Within r2SCAN meta-GGA, Au3In2Sr2 (#63) is found to have an incompressibility of 62 GPa. cadmium gallium selenide (CdGa2Se4) (#111) (cell parameters taken from MgGa2Se4) was studied in DFT (PBEsol), where its frequency of the lowest Γ-point optical mode (negative values denote imaginary frequencies) equals 56.91 1/cm. Within HSE06+SOC, the AlAs0.0625P0.9375/In0.125Ga0.875P heterojunction, coherently strained to (001)-oriented GaP is found to have a conduction band offset Ec(second layer) − Ec(first layer) of 0.558 eV, a valence band offset Ev(first layer) − Ev(second layer) of -0.587 eV, a computed Eg(first layer) of 2.135 eV and a computed Eg(second layer) of 2.106 eV. InPS3Se (#1) (under uniaxial strain of +3% in the [001] direction) was studied in HISS, where its computed lowest direct bandgap equals 3.752 eV. Within DFT (PBEsol), Pb3S2Se (#63) is found to have a frequency of the lowest Γ-point optical mode (negative values denote imaginary frequencies) of 31.00 1/cm. Within vdW-DF2, O4V2Zn (#160) (AFM stacking of FM (11-20) layers) (remark: doubtful: it includes the strain energy of another functional's geometry) is found to have an energy difference E − EFM (reference initialized as FM) of 211.9 meV per V atom. Within DD-r2SCANH, In3N7Sc4 (#160) (under uniaxial strain of -4.5% in the [0001] direction) is found to have a computed lowest direct bandgap of 2.729 eV. Within r2SCAN meta-GGA, Be4Cd3IrP16Sn8 (#82) is found to have a net spin moment of 0.00 Bohr magnetons per atom. SSbSc4Se2 (#10) was studied in r2SCAN meta-GGA, where its intraband plasma frequency equals 3.52 eV, its rms Fermi velocity ⟨v_F²⟩^(1/2) equals 4.52 ×10⁵ m/s, its interconnect figure of merit ρλ equals 19.2 ×10⁻¹⁶ Ω m², its ħω_p,min equals 2.99 eV, its maximum Drude plasma frequency equals 3.86 eV and its best-axis ρλ equals 16.2 ×10⁻¹⁶ Ω m². GeNi4Si (#74) was studied in PBEsol+DMFT, where its maximum dynamically screened moment of a d shell in the paramagnetic state equals 0.016 Bohr magnetons, its max. instantaneous d moment equals 0.985 Bohr magnetons and its quasiparticle mass enhancement equals 1.205. Within r2SCAN+rVV10, CsAmTe2 (R-3m) is found to have a net spin moment of 1.50 Bohr magnetons per atom. Ni3Pt (#47) was studied in r2SCAN meta-GGA, where its magnetisation μ0M equals 0.69 T and its spin polarization ratio at the Fermi level equals -74 %. When Ni0.75Pt0.25 (alloy) is measured, the saturation moment per atom is 0.44 μB. Within r2SCAN meta-GGA, lead zirconium oxide (PbZrO3) (#14) is found to have an average Bader charge of Pb of 1.35 e, an average Bader charge of Zr of 2.66 e and an average Bader charge of O of -1.34 e. Co on Hg's site in HgBeSe2 (I-42d) was studied in r2SCAN with HSE06 band edges, where its no. of unpaired electrons for defect charge 0 equals 3 and its no. of unpaired electrons for defect charge -1 equals 2. Within r2SCAN with HSE06 band edges, a V_F center in BaF10Ti2 (#15) (site (0.08, 0.36, 0.55), multiplicity 8, Wyckoff letter f) (remark: further charges may be stable; Its formation energy is below zero at every Fermi level, so either the crystal takes up this defect in bulk, or a competing phase that would limit it isn't listed) is found to have a ZPL for capture of a valence-band hole (initial charge state 0) of 4.35 eV, a Franck–Condon shift for hole capture at charge 0 of 1.47 eV, an average phonon energy for hole capture in charge state 0 of 63 meV, a lower-bound Huang-Rhys factor for capture of a hole by the defect with charge 0 of 23.2, a classical barrier height Eb for nonradiative h⁺ capture at q = 0 of 1.41 eV and a PL band maximum ħω_max for radiative capture of a VBM hole in charge state 0 of 2.88 eV. Within r2SCAN meta-GGA, CaGa6Mg (#25) is found to have a reflectance at a wavelength of 450 nm of 70 %, a reflectance at a wavelength of 550 nm of 68 %, a reflectance at a wavelength of 633 nm of 68 % and a reflectance at a wavelength of 650 nm of 69 %. Within HSE06+SOC, holes in BiInS4Zn (#74) is found to have a Seebeck coefficient at 900 K and a carrier concentration of 1e+18 cm⁻³ of 744 μV K⁻¹, a Seebeck coefficient at 900 K and a carrier concentration of 1e+19 cm⁻³ of 563 μV K⁻¹, a Seebeck coefficient at 900 K and a carrier concentration of 1e+20 cm⁻³ of 365 μV K⁻¹ and a Seebeck coefficient at 900 K and a carrier concentration of 1e+21 cm⁻³ of 170 μV K⁻¹. Within r2SCAN meta-GGA, Y2MgPt4Al3 (P-4m2) is found to have a ρλ along the worst axis of 24.8 ×10⁻¹⁶ Ω m². Within MACE-MPA-0 (machine-learned potential), Bi3Fe3O12PbTi (#146) is found to have an average volume per atom of 13.1 Å³ per atom. InGa5Sn4 (P4/mmm) was studied in r2SCAN meta-GGA, where its real part of the dielectric function at 633 nm equals -43 and its imaginary part of the dielectric function at 633 nm equals 20. Within r2SCAN+rVV10, BaH4Se3 (#26) is found to have a shortest H–Se bond length of 1.47 angstrom and a shortest Ba–Se bond length of 3.29 angstrom. Within r2SCAN+rVV10, C17H19ClO (#2) is found to have a number of electrons in occupied 3p states per Cl atom of 5.2 and a centre of gravity of the occupied Cl 3p states with respect to the top of the valence band of -2.65 eV. Within PBEsol+U, AgBi3O6 (#10) (remark: doubtful) is found to have a harmonic average of the effective mass of holes over crystal directions of 2.766 m₀. PtSe2Te3Y6 (#12) was studied in r2SCAN+rVV10, where its shear modulus G equals 37.9 GPa, its Young's modulus (Y) equals 95.9 GPa, its ν equals 0.26, its volumetric mass density equals 6.57 g cm⁻³, its K equals 67.8 GPa and its A^U equals 1.1.